{"compound": "PbC12N4H10Br2", "space_group": "P-1", "method": "r²SCAN+rVV10", "mean Bader effective charge QB of Pb [e]": 1.23, "mean Bader effective charge QB of C [e]": 0.28, "mean Bader effective charge QB of N [e]": -1.07, "mean Bader effective charge QB of H [e]": 0.09, "mean Bader effective charge QB of Br [e]": -0.64}
{"compound": "AgTi5", "space_group": "P-6m2", "method": "PBEsol", "wavenumber of the lowest-lying optical phonon at the Brillouin zone centre (negative if imaginary) [cm^-1]": 52.47}
{"compound": "I-42d MgGeP2(100) on I-42d MgSiAs2(100), fit 2", "method": "HSE06", "remark": "not checked against measurements", "valence band offset Ev(MgGeP2) − Ev(MgSiAs2) [eV]": -0.28, "conduction band offset Ec(MgGeP2) − Ec(MgSiAs2) [eV]": 0.05}
{"compound": "HgVBr3", "space_group": "P-1", "method": "r²SCAN+U+rVV10", "5d orbital population per Hg atom (occupied states)": 10, "occupied Hg 5d band centre relative to EF [eV]": -4.93, "3d orbital population per V atom (occupied states)": 3.5, "occupied V 3d band centre relative to EF [eV]": -2.83, "4p orbital population per Br atom (occupied states)": 5.4, "occupied Br 4p band centre relative to EF [eV]": -3.51}
{"compound": "KTl2MnBr6", "space_group": "P-1", "method": "r²SCAN+U+rVV10", "magnetic Curie temperature [K]": 5.9, "mean-field critical temperature [K]": 13, "asymptotic Curie temperature [K]": 13, "energy span of the magnon dispersion [meV]": 3.1}
{"compound": "Mg6Tl2N", "space_group": "Fm-3m", "method": "HSE06", "remark": "without LO-TO splitting", "maximum zone-center phonon frequency (no LO-TO splitting) [cm^-1]": 431}
{"compound": "BaMgF4", "space_group": "C2/c", "method": "derived from diffusion Monte Carlo on cohesion (with LDA's fixed nodes) and from the RPA on formation and cohesion (on r²SCAN's orbitals)", "RPA underestimation of the cohesive energy [eV per atom]": 0.16}
{"compound": "LiBSe2", "space_group": "I-42d", "method": "PBEsol", "V/N [Å3/atom]": 17.4}
{"compound": "CaSbAsO6", "space_group": "P-31m", "system": "on the lattice of SrSbAsO6", "method": "LDA", "remark": "doubtful", "hole effective mass mh* harmonically averaged over directions [m_0]": 4.891}
{"compound": "Y2VCo16", "space_group": "R3m", "method": "r²SCAN + SOC", "spin magnetization [T]": 1.18}
{"compound": "TeSe2", "space_group": "R-3m", "method": "r²SCAN+rVV10", "mean Bader effective charge QB of Te [e]": 0.89, "mean Bader effective charge QB of Se [e]": -0.44}
{"compound": "YNi2Al2", "space_group": "I4/mmm", "method": "r2SCAN", "reflection dip wavelength λ_dip [nm]": 450, "reflectance R(λ_dip) [%]": 44}
{"compound": "Ba2SiSe3S", "space_group": "P21/m", "method": "r²SCAN and r²SCAN+rVV10", "optical permittivity ε_opt": 5.01, "ε_ionic": 11.3, "RI": 2.24, "optical birefringence": 0.052, "reflectance in the transparent region below the gap": 0.146, "optical polarizability [Å³ per formula unit]": 28.0}
{"compound": "Ca2Zn5Al", "space_group": "Cmcm", "method": "r2SCAN", "principal component of the electric field gradient at the aluminum site [×10²¹ V/m²]": 1.86, "electric field gradient asymmetry η at the aluminum nucleus": 0.21, "Al NQCC (absolute value) [MHz]": 6.59, "highest nuclear quadrupole resonance frequency of aluminum [MHz]": 1.96}
{"compound": "NiCuIn4", "space_group": "I422", "method": "PET-OMat-S (machine-learned potential)", "remark": "without LO-TO splitting", "maximum zone-center phonon frequency (no LO-TO splitting) [cm^-1]": 177}
{"compound": "NbRh3", "space_group": "Pm-3m", "method": "r2SCAN", "a [Å]": 3.866, "density ρ [g/cc]": 11.54, "nearest-neighbor distance averaged over all atoms [Å]": 2.734, "mean separation ⟨d⟩ between rhodium and its 12 closest neighbors [Å]": 2.734, "lab value": "a = 3.865 Å (L1_2)"}
{"compound": "Pa4NpO10", "space_group": "R-3m", "method": "r2SCAN", "magnetization [T]": 0.40, "spin polarization of the density of states at the Fermi level [%]": 92}
{"compound": "LiMoS2", "space_group": "P-1", "method": "r2SCAN", "bulk modulus B [GPa]": 87}
{"compound": "InSnBr3", "space_group": "R3c", "system": "(11-20) surface, 11.9 Å film", "method": "HISS", "remark": "doubtful: the cells may differ in a second way, such as a distortion that only some of them made, so their differences needn't come from the stated change", "surface ionisation energy [eV]": 6.50}
{"compound": "LaAgTe2", "space_group": "P-421m", "method": "r²SCANh", "V/N [Å3/atom]": 33.7}
{"compound": "MoCrB2", "space_group": "I-4m2", "method": "r2SCAN", "electronic DOS at the Fermi energy [per eV per atom]": 0.30}
{"compound": "Sn3O4", "space_group": "C2/m", "method": "r²SCAN+rVV10", "density ρ [g/cc]": 6.17, "crystal binding energy relative to isolated atoms [eV per atom]": 4.70}
{"compound": "Ta2CTe2", "space_group": "R-3m", "method": "HSE03", "calculated bandgap energy [eV]": 0.00}
{"compound": "Eu3Cu2Zn2P4", "space_group": "P-3m1", "system": "(10-10) slab, terminated by a half layer of Eu, with CuZnP2 beneath", "method": "r2SCAN", "γ_surf [J/m2]": 1.17}